Computed values

r²SCAN gives NaPdH (P-6m2) a cell volume V (3 atoms) of 40.17 Å³. r²SCAN+rVV10 predicts that hexagonal NaSr2Cu3As3 (No. 189) has a cell volume of 194.8 Å³ and a number of atoms in the cell of 9. r²SCAN predicts that hexagonal WRu5 (No. 189) has a unit cell volume (Z = 1) of 83.24 Å³. r²SCAN gives tetragonal Zr6Pd2Ag (No. 139) a conventional cell volume (Z = 2) of 368.3 Å³ and a volume per atom of 20.46 Å³. r²SCAN predicts that Pr3O4I (Cmcm) has a unit-cell volume (Z = 4) of 666.9 Å³ and a volume per atom of 20.84 Å³. r²SCAN predicts that orthorhombic KCu4S4 (No. 44) has a volume of the conventional unit cell (Z = 2) of 329.8 Å³. LDA predicts that monoclinic GeSnO2 (No. 11) has a unit cell volume of 120.7 Å³ and a number of formula units Z of 2. MACE-MPA-0+D3(BJ) (machine-learned potential) predicts that SOD-ZnO has a cell volume (12 atoms) of 179.7 Å³. r²SCAN+U predicts that tetragonal Tl2ScCrF6 (No. 139) has a unit cell volume (20 atoms) of 333.4 Å³. rSCAN gives monoclinic Pb3Zr2SnO9 (No. 6) a conventional cell volume of 215.4 Å³ and a number of atoms in the cell of 15. PET-MAD-S 1.6 (machine-learned potential) predicts that tetragonal TiNbSb (No. 107) has a unit cell volume of 111.0 Å³ and a number of formula units Z of 2. PET-MAD-S 1.6 (machine-learned potential) predicts that tetragonal BaIn2Te4 (No. 97) has a volume of the unit cell (14 atoms) of 534.7 Å³. rigid-ion Morse (force field) predicts that Sr2ZrSnO6 (Fm-3m) has a cell volume V (Z = 4) of 556.5 Å³ and a volume per atom of 13.91 Å³. GGA-PBEsol gives alpha-VIr a cell volume of 107.0 Å³, a number of atoms in the cell of 8 and a volume per atom of 13.38 Å³. r²SCAN+rVV10 gives orthorhombic MgZrTe3 (No. 70) a conventional cell volume (80 atoms) of 2405 Å³. PBE+U predicts that WV2O6 (P42/mnm) has a unit-cell volume (18 atoms) of 202.7 Å³ and a volume per atom of 11.26 Å³. r²SCAN predicts that rhombohedral HfTa4W2C7 (No. 160) has a volume of the conventional unit cell (hexagonal axes, 42 atoms) of 465.2 Å³. r²SCAN predicts that tetragonal Pd4Pt4Sn (No. 139) has a unit cell volume of 279.7 Å³ and a number of formula units Z of 2. GGA-PBE gives rhombohedral BaSnF6 (No. 148) (remark: doubtful) a unit-cell volume (hexagonal axes, 24 atoms) of 554.2 Å³. SevenNet-l3i5 (machine-learned potential) gives orthorhombic Fe5MnPt6 (No. 71) (remark: not the ground state) a cell volume of 334.1 Å³ and a number of formula units Z of 2. r²SCAN gives tetragonal Zr2VZn (No. 123) a volume of the unit cell of 73.30 Å³, a number of atoms in the cell of 4 and a volume per atom of 18.33 Å³. GGA-PBEsol predicts that cubic TiNiSi (No. 216) has a volume of the unit cell of 167.9 Å³ and a number of atoms in the cell of 12. r²SCAN predicts that orthorhombic Ba3Cu2O5 (No. 71) has a unit cell volume (20 atoms) of 324.8 Å³. GGA-PBEsol gives rhombohedral BaLa2Pt (No. 160) a volume of the unit cell (hexagonal axes, 12 atoms) of 462.9 Å³ and a volume per atom of 38.58 Å³.